Computed values

tetragonal Sr2InAuN2 (P4mm, tetragonal) was studied in DFT (PBEsol), where its unit-cell volume (Z = 1) equals 112.8 Å³.
InGaAl2P4 (P-42m) was studied in r2SCAN meta-GGA, where its unit-cell volume equals 173.3 Å³ and its number of formula units Z equals 1.
Ge2InSbTe5 (P3m1) was studied in DFT-LDA, where its unit-cell volume equals 254.7 Å³ and its number of formula units Z equals 1.
alpha-PbO2-type silica was studied in r2SCAN meta-GGA, where its unit-cell volume (12 atoms) equals 91.82 Å³.
orthorhombic Mo2W2Pd7Pt (Pmm2, orthorhombic) was studied in PET-OMat-S (machine-learned potential), where its unit-cell volume (12 atoms) equals 182.1 Å³.
Within r2SCAN+rVV10, SrHfAs2 (R-3m) is found to have a unit-cell volume (hexagonal axes, Z = 3) of 292.0 Å³ and a volume per atom of 24.33 Å³.
Within r2SCAN meta-GGA, (NH4)3NaSn4F12 (P1) is found to have a unit-cell volume of 399.7 Å³ and a number of atoms in the cell of 32.
Within HSE06 hybrid DFT, monoclinic Ag2SbInTe4 (C2, monoclinic) is found to have a unit-cell volume of 574.1 Å³ and a number of formula units Z of 2.
Within DFT (PBE), monoclinic V2NbCN2 (Pm, monoclinic) is found to have a unit-cell volume (Z = 1) of 62.37 Å³.
Within r2SCAN+rVV10, triclinic CsHg2Cl4 (P-1, triclinic) is found to have a unit-cell volume (14 atoms) of 424.5 Å³.
Within r2SCAN+D3(BJ), tetragonal H4NI is found to have a unit-cell volume of 160.4 Å³ and a number of formula units Z of 2.
Within DFT-LDA, monoclinic InTe (indium monotelluride) (C2/m, monoclinic) is found to have a unit-cell volume (8 atoms) of 240.5 Å³ and a volume per atom of 30.06 Å³.